Formula & Space group & Functional & Volume of the conventional unit cell (hexagonal axes) [Å³] & Number of atoms in the cell \\
\hline
Cs2AgIn3F12 & R-3m & r2SCAN+rVV10 & 980.1 & 54 \\